CuF7Ni (P-1, No. 2), compare: mixture by PBEsol against the same mixture relaxed again → E(compound) − E(competing-phase mixture) in PBEsol 9 meV atom⁻¹